DFT results

Crystal & Symmetry & Case & Theory & Result \\
\hline
PoI2Br6 & C2/c, monoclinic & - & r2SCAN+rVV10 & calculated VBM–CBM gap 1.61 eV \\
Sc4CuZnAl2 & R-3m, rhombohedral & - & r²SCAN & compression modulus 84 GPa \\
brownmillerite-type Sr2In2O5 & - & (010) surface plane, terminated by a half layer of O, with O beneath & r²SCAN & outward relaxation of surface O atoms relative to the slab center -0.39 Å \\
MnIF & P2_1/c, monoclinic & - & r2SCAN+U+rVV10 & mean Bader charge on manganese atoms 1.45 e; mean Bader charge on iodine atoms -0.60 e; mean Bader charge on fluorine atoms -0.85 e \\